Simulation summary

[PBE] ordered Mg0.5Zn0.5O (space group R-3m, #166): unit cell volume (hexagonal axes) = 120.7 Å³, number of atoms in the cell = 12
[PBE0] Pt2B (space group P63/mmc): unit cell volume = 76.02 Å³, number of formula units Z = 2
[r2SCAN] LaBiO3 (space group R-3, #148): unit cell volume (hexagonal axes, 30 atoms) = 516.1 Å³, volume per atom = 17.20 Å³
[r2SCAN] InPaO4 (space group P21212, #18): unit cell volume (Z = 2) = 167.0 Å³
[PET-OMat-S (machine-learned potential)] PbSnS3 (space group R3m, #160): unit cell volume (hexagonal axes) = 412.5 Å³, number of atoms in the cell = 15
[r2SCAN] PbEuSe2 (space group P4/mmm, #123): unit cell volume = 117.4 Å³, number of atoms in the cell = 4
[PBEsol] ε-trinickel nitride: unit cell volume = 76.54 Å³, number of atoms in the cell = 8
[WC] Ti2AlN MAX phase: unit cell volume (Z = 2) = 103.3 Å³, volume per atom = 12.92 Å³
[r2SCAN+rVV10] C4H12N2O13Sr2 (space group P-1): unit cell volume (Z = 2) = 693.0 Å³
[r2SCAN] Sr2ScRh4As3 (space group P-4m2, #115): unit cell volume = 189.6 Å³, number of atoms in the cell = 10
[PBEsol] SmCd3 (space group P63/mmc, #194): unit cell volume = 562.6 Å³, number of formula units Z = 6, volume per atom = 23.44 Å³
[rVV10] C4H9NO4Te (space group Pc): unit cell volume = 395.6 Å³, number of atoms in the cell = 38